At the r²SCAN+rVV10 with HSE06 band edges level, a lanthanum-on-barium substitution in AlGaBaTe4 (space group P4/nbm, No. 125) (growth conditions giving the lowest defect formation energy) shows a formation energy with the Fermi level at midgap of 0.11 eV.